Sc2PtGe (No. 11) by r²SCAN → Sc 3d PDOS at E_F (states/eV/Sc atom) 0.14, Pt 5d PDOS at E_F (states/eV/Pt atom) 0.040, Ge 4s PDOS at E_F (states/eV/Ge atom) 0.004, Ge 4p PDOS at E_F (states/eV/Ge atom) 0.10
elemental barium (Ba) (No. 229) by r2SCAN+D3 → longitudinal elastic wave velocity 2.17 km s⁻¹, transverse acoustic velocity 1.31 km s⁻¹, T_Debye 106 K; vs experiment: longitudinal speed of sound 2080 m/s, or 2.08 km/s (295 K), transverse speed of sound 1160 m/s (295 K), Debye temperature 110 K (approximate value)